tetragonal BaPd2P2 [P4/mmm, #123] by r2SCAN → total spin moment per formula unit 0.00 μB
orthorhombic CaScMg2Si2 [Pmn21, #31] by r2SCAN → net magnetic moment 0.00 μB per formula unit
orthorhombic NiCu44Ge5 [Pmm2, #25] by PBEsol → net moment per formula unit 0.00 μB
CrSbF6 [R-3] by rev-vdW-DF2+U (remark: another spin order may be lower) → total magnetic moment 3.00 μB per formula unit
β-cobalt sulfate by r2SCAN → net moment per formula unit 0.00 μB
trigonal W4Mo3Te6S8 [P-3, #147] by r2SCAN+rVV10 → magnetic moment 0.00 μB/formula unit
Sr4AuCd3 [P4/mmm] by r2SCAN → total spin moment 0.00 μB per formula unit
Y2Co2Ga [Immm] by r2SCAN → magnetic moment 2.38 μB/formula unit